Computed values

Q: What does DFT (r2SCAN) give for monoclinic Au4In7Sr3 in C2/m (remark: metallic, and in good metals electrons carry most of the heat)?
A: The bulk modulus divided by modulus of rigidity is 2.48, the longitudinal wave velocity is 3.23 km s⁻¹, the sound velocity v_T (shear mode) is 1.65 km s⁻¹, the average sound speed v_avg is 1.85 km s⁻¹, the Debye temperature is 189 K and the lower limit of lattice thermal conductivity is 0.43 W m-1 K-1.

Q: What does r²SCAN+U give for triclinic AgCoO4P in P-1?
A: The bulk modulus divided by modulus of rigidity is 2.70, the longitudinal wave velocity is 5.09 km s⁻¹, the sound velocity v_T (shear mode) is 2.53 km s⁻¹, the average sound speed v_avg is 2.84 km s⁻¹, the Debye temperature is 373 K and the lower limit of lattice thermal conductivity is 1.1 W m-1 K-1.